DFT results

Task: estimate the r2SCAN and r2SCAN+rVV10 result for SrSn3S4 (Pm).
Answer: highest polar LO phonon frequency 313 1/cm

Q: What does PET-OMAD-S (machine-learned potential) give for InGaZnO4 (R3m) (at 2.5 GPa)?
A: The mean atomic volume is 11.5 Å3/atom.